Task: estimate the r2SCAN result for orthorhombic ZnPb3S3Se (#47).
Answer: ρ 7.171 g/cm3, mean nearest-neighbor separation 2.782 Å, lattice parameter a 4.013 Å, unit-cell parameter b 5.920 Å, unit-cell parameter c 8.404 Å and ⟨d⟩ from the Zn site to its 6 NNs 2.750 Å

Q: What does r2SCAN give for L21 Ru2FeSn?
A: The ρ is 10.58 g/cm3, the formation energy with respect to competing phases is -41 meV/atom, the cohesion energy is 5.23 eV atom⁻¹ and the DOS at EF is 0.47 per eV per atom.

Task: estimate the r2SCAN result for cubic Sc2OsRh (#225).
Answer: ρ 9.67 g/cm3, formation energy with respect to competing phases 22 meV/atom, cohesion energy 6.12 eV atom⁻¹ and DOS at EF 0.48 per eV per atom

Task: estimate the r2SCAN result for rhombohedral IrO2H (#166).
Answer: ρ 9.94 g/cm3, formation energy with respect to competing phases 153 meV/atom and cohesion energy 4.56 eV atom⁻¹

Q: What does rVV10 give for triclinic C20H10Cl8O4 (#2)?
A: The ρ is 1.867 g/cm3, the mean nearest-neighbor separation is 1.314 Å, the lattice parameter a is 5.465 Å, the unit-cell parameter b is 5.709 Å, the unit-cell parameter c is 17.72 Å and the average distance from the Cl site to its first coordination shell is 1.737 Å.

Task: estimate the PBEsol result for monoclinic FeIr3Pd3 (#8) (remark: not the ground state).
Answer: ρ 16.25 g/cm3, mean nearest-neighbor separation 2.648 Å, lattice parameter a 8.959 Å, unit-cell parameter b 2.706 Å, unit-cell parameter c 8.061 Å and β angle of the conventional unit cell 95.43 degrees

As measured, BN (F-43m) has a density of 3.48 g/cm³ (cubic, zincblende, theoretical density) and a cohesive energy of 6.7 eV per atom (zincblende).
Task: estimate the r2SCAN result for cubic BN (#216).
Answer: ρ 3.50 g/cm3, formation energy with respect to competing phases 59 meV/atom and cohesion energy 6.81 eV atom⁻¹

As measured, TaN (Fm-3m) has a density of 15.6 g/cm³ (δ, fcc). As measured, TaN (hexagonal, P-62m) has a cohesive energy of 7.8 eV per atom (atomization enthalpy at 298 K, thermochemical cycle).
Task: estimate the r2SCAN result for δ-TaN (#225).
Answer: ρ 15.24 g/cm3, cohesion energy 7.33 eV atom⁻¹ and DOS at EF 0.365 per eV per atom

Task: estimate the r2SCAN+rVV10 result for Ca3Rh2Bi3 (Cmcm).
Answer: ρ 7.87 g/cm3, formation energy with respect to competing phases 40 meV/atom, cohesion energy 3.96 eV atom⁻¹ and DOS at EF 0.46 per eV per atom

Q: What does r2SCAN+rVV10 give for triclinic Fe2SeS2 (#1)?
A: The ρ is 4.25 g/cm3, the formation energy with respect to competing phases is 117 meV/atom, the cohesion energy is 4.13 eV atom⁻¹ and the DOS at EF is 0.21 per eV per atom.

Task: estimate the r2SCAN+rVV10 result for tetragonal ordered Hg0.4Cd0.4Zn0.2Te (#119).
Answer: ρ 6.61 g/cm3, formation energy with respect to competing phases 11 meV/atom and cohesion energy 2.18 eV atom⁻¹

Q: What does r2SCAN give for CaHf(BO3)2 (R-3)?
A: The ρ is 4.98 g/cm3, the formation energy with respect to competing phases is -4 meV/atom and the cohesion energy is 6.97 eV atom⁻¹.

Q: What does r2SCAN+U give for orthorhombic Ni5MnO4(BO3)2 (#62)?
A: The ρ is 5.31 g/cm3 and the formation energy with respect to competing phases is -30 meV/atom.

Task: estimate the r2SCAN result for tetragonal Ba2TaO4 (#139).
Answer: ρ 7.69 g/cm3, formation energy with respect to competing phases 36 meV/atom, cohesion energy 6.37 eV atom⁻¹ and DOS at EF 0.29 per eV per atom

In the lab, MgGeN2 (Pna21) shows a density of 4.41 g/cm³ (X-ray density, X-ray powder diffraction).
Task: estimate the r2SCAN result for MgGeN2 (I-42d).
Answer: ρ 4.43 g/cm3, formation energy with respect to competing phases 27 meV/atom and cohesion energy 4.50 eV atom⁻¹

Task: estimate the r2SCAN+rVV10 result for orthorhombic Pr(CN2)F (#63).
Answer: ρ 5.23 g/cm3 and formation energy with respect to competing phases -26 meV/atom

Task: estimate the r2SCAN result for tetragonal W5Si2 (#129).
Answer: ρ 15.61 g/cm3, formation energy with respect to competing phases 2 meV/atom, cohesion energy 7.16 eV atom⁻¹ and DOS at EF 0.27 per eV per atom

Measurements on NaSb (P21/c) find a density of 4.03 g/cm³ (monoclinic, calculated from crystal structure).
Q: What does r2SCAN give for monoclinic NaSb (#14)?
A: The ρ is 4.03 g/cm3, the formation energy with respect to competing phases is -29 meV/atom and the cohesion energy is 2.27 eV atom⁻¹.

Q: What does r2SCAN+rVV10 give for amorphous SiO2–Li2O (93.6 mol% SiO2, 6.4 mol% Li2O) (remark: a learned potential made the glass)?
A: The mass density is 2.272 g/cm3, the E is 67.969 GPa, the cation coordination number (mean) is 3.920, the average nearest-neighbor bond length is 1.662 Å and the energy of formation from the elements is -2.931 eV atom⁻¹.

Task: estimate the HSE06 result for tetragonal ordered Mg0.5Cd0.5SnP2 (#82).
Answer: ρ 4.102 g/cm3, mean nearest-neighbor separation 2.527 Å, lattice parameter a 5.915 Å, unit-cell parameter c 11.52 Å, average distance between Cd and its 4 nearest neighbours 2.583 Å and average distance between Mg and its 4 nearest neighbours 2.544 Å

Q: What does r2SCAN give for monoclinic Mg2RuSi2 (#12)?
A: The ρ is 4.08 g/cm3, the formation energy with respect to competing phases is 30 meV/atom, the cohesion energy is 4.18 eV atom⁻¹ and the DOS at EF is 0.36 per eV per atom.

Q: What does r2SCAN give for triclinic Mg4HfN4 (#2)?
A: The ρ is 4.83 g/cm3, the formation energy with respect to competing phases is 113 meV/atom and the cohesion energy is 4.74 eV atom⁻¹.

When NiSb (P63/mmc) is measured, the density is 8.23 g/cm³ (hexagonal).
Task: estimate the r2SCAN+rVV10 result for breithauptite (NiSb).
Answer: ρ 8.85 g/cm3, cohesion energy 4.13 eV atom⁻¹ and DOS at EF 0.417 per eV per atom

Task: estimate the r2SCAN+rVV10 result for amorphous La2O3–Al2O3 (61 mol% La2O3, 39 mol% Al2O3) (remark: a learned potential made the glass).
Answer: mass density 5.30 g/cm3

Q: What does r2SCAN give for triclinic Na14Cd3Sb4O20 (#2)?
A: The ρ is 4.83 g/cm3, the formation energy with respect to competing phases is 33 meV/atom and the cohesion energy is 3.78 eV atom⁻¹.

Q: What does r2SCAN+rVV10 give for NbNi3P3 (P21/m)?
A: The ρ is 6.62 g/cm3, the formation energy with respect to competing phases is 189 meV/atom, the cohesion energy is 5.11 eV atom⁻¹ and the DOS at EF is 0.28 per eV per atom.

Q: What does rev-vdW-DF2 give for rhombohedral Th2GeBr2 (#166)?
A: The ρ is 7.49 g/cm3, the formation energy with respect to competing phases is -31 meV/atom and the DOS at EF is 0.45 per eV per atom.

Q: What does r2SCAN+U give for triclinic CrW7(P2O7)8 (#2)?
A: The ρ is 4.36 g/cm3 and the formation energy with respect to competing phases is 4 meV/atom.

Task: estimate the r2SCAN result for monoclinic Ba4IrIn (#15) (remark: elastically unstable).
Answer: ρ 5.97 g/cm3

Q: What does r2SCAN give for cubic (NH4)2NaRh(NO2)6 (#202)?
A: The ρ is 2.51 g/cm3.

Q: What does r2SCAN give for Hf2Hg4Zn (P4/mmm)?
A: The ρ is 13.89 g/cm3, the formation energy with respect to competing phases is 138 meV/atom, the cohesion energy is 2.27 eV atom⁻¹ and the DOS at EF is 0.66 per eV per atom.

Q: What does r2SCAN give for AlIn3S2Se4 (P1)?
A: The ρ is 4.444 g/cm3, the mean nearest-neighbor separation is 2.393 Å, the lattice parameter a is 6.966 Å, the unit-cell parameter b is 6.995 Å, the unit-cell parameter c is 7.724 Å and the average distance between Al and its 4 nearest neighbours is 2.379 Å.